DFT results

## Mg3PN [P4/mbm]
r2SCAN+SOC results
number density of carriers of each sign without doping at 900 K: 3e+14 cm^-3

## NH4AgMoS4 [I-4]
r2SCAN+SOC results
remark: The undoped crystal's own electrons and holes change the coefficient by 10 μV/K or more up to 10¹⁸ per cm³ at 900 K, and the second set's often at heavier doping and lower temperature too. Those values hang on the gap, and on giving electrons and holes the same relaxation time. r2SCAN usually makes a gap too narrow. HSE06 gives these bands a gap of 2.02 eV
number density of carriers of each sign without doping at 900 K: 1.1e+17 cm^-3

## Ba3Si4P6 [P21/m]
HSE06+SOC results
number density of carriers of each sign without doping at 600 K: 1.1e+15 cm^-3
number density of carriers of each sign without doping at 900 K: 8.3e+16 cm^-3

## Ag2ZnSnTe3S [Cm]
HSE06+SOC results
number density of carriers of each sign without doping at room temperature: 1.2e+15 cm^-3
number density of carriers of each sign without doping at 600 K: 2.5e+17 cm^-3
number density of carriers of each sign without doping at 900 K: 2.5e+18 cm^-3

## Hg2ZnS3 [P3m1]
HSE06+SOC results
number density of carriers of each sign without doping at 600 K: 1.9e+15 cm^-3
number density of carriers of each sign without doping at 900 K: 8.1e+16 cm^-3

## mixed-valence perovskite CsAuBr3
r2SCAN+SOC results
remark: The undoped crystal's own electrons and holes change the coefficient by 10 μV/K or more up to 10¹⁹ per cm³ at 600 K and up to 10¹⁹ at 900 K, and the second set's often at heavier doping and lower temperature too. Those values hang on the gap, and on giving electrons and holes the same relaxation time. r2SCAN usually makes a gap too narrow. HSE06 gives these bands a gap of 0.72 eV
number density of carriers of each sign without doping at room temperature: 1e+16 cm^-3
number density of carriers of each sign without doping at 600 K: 1.4e+18 cm^-3
number density of carriers of each sign without doping at 900 K: 9.9e+18 cm^-3

## AgMg2InSe4 [I-42m]
r2SCAN+SOC results
number density of carriers of each sign without doping at 900 K: 1.8e+15 cm^-3

## SrIr2P2 [P3221]
r2SCAN+SOC results
remark: The undoped crystal's own electrons and holes change the coefficient by 10 μV/K or more up to 10¹⁸ per cm³ at 300 K, up to 10²⁰ at 600 K and up to 10²⁰ at 900 K, and the second set's often at heavier doping and lower temperature too. Those values, of which some even have their sign reversed, hang on the gap, and on giving electrons and holes the same relaxation time. r2SCAN usually makes a gap too narrow. HSE06 gives these bands a gap of 0.51 eV
number density of carriers of each sign without doping at room temperature: 3.4e+17 cm^-3
number density of carriers of each sign without doping at 600 K: 1.9e+19 cm^-3
number density of carriers of each sign without doping at 900 K: 9.6e+19 cm^-3

## Ag2CdGeO4 [I-4]
r2SCAN+SOC results
remark: The undoped crystal's own electrons and holes change the coefficient by 10 μV/K or more up to 10²⁰ per cm³ at 300 K, up to 10²⁰ at 600 K and up to 10²¹ at 900 K, and the second set's often at heavier doping and lower temperature too. Those values, of which some even have their sign reversed, hang on the overlap, and on giving electrons and holes the same relaxation time. r2SCAN can close a real gap. HSE06 gives these bands a gap of 0.83 eV
number density of carriers of each sign without doping at room temperature: 3.1e+19 cm^-3
number density of carriers of each sign without doping at 600 K: 5.4e+19 cm^-3
number density of carriers of each sign without doping at 900 K: 8.8e+19 cm^-3

## Ca2MgAs2 [Cmc21]
r2SCAN+SOC results
number density of carriers of each sign without doping at 900 K: 4.8e+15 cm^-3

## Ba2LaSnS5 [Cmc21]
HSE06+SOC results
number density of carriers of each sign without doping at room temperature: 1.9e+21 cm^-3
number density of carriers of each sign without doping at 600 K: 1.9e+21 cm^-3
number density of carriers of each sign without doping at 900 K: 1.9e+21 cm^-3

## Bi2Se3 [P21/m]
r2SCAN+SOC results
remark: The undoped crystal's own electrons and holes change the coefficient by 10 μV/K or more up to 10¹⁹ per cm³ at 600 K and up to 10²⁰ at 900 K, and the second set's often at heavier doping and lower temperature too. Those values, of which some even have their sign reversed, hang on the gap, and on giving electrons and holes the same relaxation time. r2SCAN usually makes a gap too narrow. HSE06 gives these bands a gap of 0.62 eV
number density of carriers of each sign without doping at room temperature: 1.9e+15 cm^-3
number density of carriers of each sign without doping at 600 K: 7e+17 cm^-3
number density of carriers of each sign without doping at 900 K: 7.6e+18 cm^-3